With DFT-r2SCAN, we obtain for Pt2ZrMgSb2 (space group I-42d) a Mg-projected mean phonon frequency of 224 1/cm, a Zr-projected mean phonon frequency of 190 1/cm, a Pt-projected mean phonon frequency of 107 1/cm and a Sb-projected mean phonon frequency of 144 1/cm.
Calculations on Pd3Bi2S6 (space group P-3m1) with the study of doping limits (r2SCAN, against HSE06's band edges) yield a lowest Fermi level attainable by p-type doping, referenced to the VBM of 0.59 eV and an EC − EF at the n-type doping limit of -0.45 eV.
Calculations on HfIr6Ga5 (space group Immm) with DFT-r2SCAN yield an ε2^inter(0.5 eV) of 39, an ε2^inter(0.75 eV) of 22, an ε2^inter(1 eV) of 28, an ε2^inter(1.25 eV) of 20, an ε2^inter(1.5 eV) of 19 and an ε2^inter(2 eV) of 16.
Calculations on Ga2FeN3 (space group Cmc21) with DFT-r2SCAN yield a mass per unit volume of 5.77 g cm⁻³, a decomposition energy ΔEd (compound minus competing phases) of 40 meV atom⁻¹ and a cohesive energy of 4.56 eV per atom.
Calculations on Zn2CuSeO6 (space group C2/c) with r2SCAN+U yield a net magnetic moment μ of 0.0 Bohr magnetons per atom.
With DFT-r2SCAN, we obtain for AlAu4Ca2Si3 (space group P-4m2) a 5d-projected electron count per Au site in the occupied bands of 9.6, a band center ε_5d − EF of occupied Au states of -5.70 eV, a 3p-projected electron count per Al site in the occupied bands of 2.5, a band center ε_3p − EF of occupied Al states of -3.81 eV, a 3p-projected electron count per Si site in the occupied bands of 3.3 and a band center ε_3p − EF of occupied Si states of -3.58 eV.
With r2SCAN+D3(BJ), we obtain for a 2D sheet of MoCu2Cl6 (space group R3) (2L) a DOS near EF (about ±0.2 eV) of 0.559 states/eV per atom, a spin polarization around the Fermi energy of 99.99 % and a largest atomic spin magnetic moment of 1.812 μB.
With DFT-r2SCAN, we obtain for AlPtMnTi (space group F-43m) a shear modulus G of 121 GPa, an elastic modulus of 305 GPa, a Poisson's ratio (μ) of 0.26, a mass per unit volume of 9.92 g cm⁻³, an inverse volume compressibility of 208 GPa and an elastic anisotropy (universal index) of 0.01.
With DFT (LDA), we obtain for Fe3Cd2Si (space group R-3m) a DOS near EF (about ±0.2 eV) of 0.798 states/eV per atom, a spin polarization around the Fermi energy of -49.86 % and a largest atomic spin magnetic moment of 1.765 μB.
With DFT-r2SCAN, we obtain for BiSnPt6 (space group P4/mmm) (remark: metallic, and in good metals electrons carry most of the heat) a bulk-to-shear modulus ratio of 5.25, a longitudinal wave speed cL of 3.67 km/s, a transverse sound velocity of 1.43 km/s, a vm of 1.62 km/s, a θD of 187 K and a glass limit of κ_lat of 0.55 W/(m K).
Calculations on Fe3N3H2 (space group Cm) (double counting: fixed, bands: pbesol, kelvin: 600) with PBEsol+DMFT at 600 K with a fixed double counting, paramagnetic yield a paramagnetic DMFT band gap of 0.0 eV, a DMFT long-time local moment along one axis in the paramagnetic state, maximum over sites of 2.95 μB and a largest instantaneous local magnetic moment along one axis from DMFT of 3.17 μB.
Calculations on the 119Sn Mössbauer effect in Sn4Cu3PdBa2 (space group P-4m2) with DFT-r2SCAN yield a site-averaged isomer shift δIS (CaSnO3 or SnO2 reference) of 2.01 mm/s.
With rVV10, we obtain for C16H4Cl4N4 (space group P-1) (+0.5% biaxial strain in the (001) plane) (remark: doubtful) a directionally averaged hole effective mass (harmonic mean) of 1.263 m0.
With r2SCAN + spin-orbit coupling, we obtain for orthorhombic ZnCu2GeS4 (remark: The undoped crystal's own electrons and holes change the coefficient by 10 μV/K or more up to 10¹⁸ per cm³ at 900 K, and the second set's often at heavier doping and lower temperature too. Those values hang on the gap, and on giving electrons and holes the same relaxation time. r2SCAN usually makes a gap too narrow. HSE06 gives these bands a gap of 1.77 eV) a 600 K thermoelectric power (TEP) without doping of -505 μV K⁻¹ and a 900 K thermoelectric power (TEP) without doping of -330 μV K⁻¹.
Calculations on a thin film exposing the (010) face of TaCr2MnO8 (ca. 10 Å thick, in the ordered crystal's own setting, outermost O sites occupied by S) with DFT-PBEsol (remark: doubtful: the cells may differ in a second way, such as a distortion that only some of them made, so their differences needn't come from the stated change) yield a DOS near EF (about ±0.2 eV) of 0.478 states/eV per atom, a spin polarization around the Fermi energy of 58.96 % and a largest atomic spin magnetic moment of 3.442 μB.
With DFT-r2SCAN, we obtain for Pt2RhMg (space group P4/mmm) a spectral reflectance R(λ) at 450 nm of 65 %, a spectral reflectance R(λ) at 550 nm of 71 %, a spectral reflectance R(λ) at 633 nm of 76 % and a spectral reflectance R(λ) at 650 nm of 77 %.
Calculations on ML molybdenum diselenide supported on graphite with r2SCAN+rVV10 yield an energy per unit area to separate the interface into unrelaxed slabs of 0.327 J/m2, an interfacial separation d_int of 3.543 Å, a WF of the contact of 4.297 eV and an E_vac(with sheet) − E_vac(without sheet) of 0.218 eV.
With DFT-r2SCAN, we obtain for LaSn3Si3 (space group Pmma) a net magnetic moment μ of 0.0 Bohr magnetons per atom.
Calculations on CsNiRhF6 (space group P312) with r2SCAN+U yield a splitting between the top valence band and the next same-spin band of 0.00 eV and an energy spacing ΔE between the α- and β-spin valence-band tops of 0.01 eV.
Calculations on Ga8Zn2Au (space group C2/m) with DFT-r2SCAN yield an EFG Vzz (Zn) of 5.18 ×10²¹ V/m², a ηQ(Zn) of 0.54, an absolute value of the nuclear quadrupole coupling constant of zinc of 15.3 MHz and a highest nuclear quadrupole resonance frequency of zinc of 4.36 MHz.
Calculations on PtPdCa2Ge4 (space group Amm2) with DFT-r2SCAN yield an absorption cross section per unit volume of a small sphere in water from 400 to 700 nm of 16 μm²/μm³ and an absorption cross section per unit volume of a small sphere in water from 700 to 1350 nm of 8.5 μm²/μm³.
With PBEsol + spin-orbit coupling, we obtain for HfTe4 (space group P4/mcc) a ρa(300 K) of 72 μΩ-cm and a ρc(300 K) of 55 μΩ-cm.
Calculations on a (110)-oriented surface of cubic double perovskite GaSr2SbO6 (a half-occupied layer of O termination above Sr2GaSbO2, from the bulk band edges) with DFT-r2SCAN yield a valence band maximum below the vacuum level of 7.1 eV.
Calculations on the (11-20) surface of Ba(BF4)(PF6) (space group P-62m) (ending in 4 F over 2 F, FP2 and 2 F, from the bulk band edges) with DFT-HSE06 yield a valence band maximum below the vacuum level of 12.0 eV.
Calculations on In5AlAs3Bi3 (space group P3m1) (ε_[11-20] = -2%, uniaxial) with DFT-PBEsol yield a lowest zone-center optical phonon frequency (negative if imaginary) of 17.15 1/cm.
Calculations on MoCu6O8 (space group R-3) with r2SCAN+U+rVV10 yield a mass per unit volume of 6.29 g cm⁻³ and a decomposition energy ΔEd (compound minus competing phases) of 88 meV atom⁻¹.
With r2SCAN+U, we obtain for NpBaNa2Cl8 (space group P2/m) a magnetisation μ0M of 0.094 T.
With DFT-r2SCAN, we obtain for InNiSr (space group Pnma) a real relative permittivity (n² − k²) at 633 nm of -2.3 and an imaginary part of the dielectric constant at a wavelength of 633 nm of 14.
With r2SCAN+rVV10, we obtain for C17H9F4N (space group P-1) a cell volume per atom of 10 Å^3/atom.
Calculations on Cu5O13P3 (space group P21/m) with DFT-r2SCAN yield a spin polarization at EF of -100 %.
Calculations on ZrTi3N4 (space group Cmmm) with DFT-r2SCAN yield a mean Bader charge on zirconium atoms of 2.04 e, a mean Bader charge on titanium atoms of 1.82 e and a mean Bader charge on nitrogen atoms of -1.87 e.
With DFT-r2SCAN, we obtain for NiCo3Mn4 (space group I4/mmm) a 3d-projected local density of states at the Fermi level per eV per manganese atom of 0.67, a 3d-projected local density of states at the Fermi level per eV per cobalt atom of 0.90 and a 3d-projected local density of states at the Fermi level per eV per nickel atom of 0.22.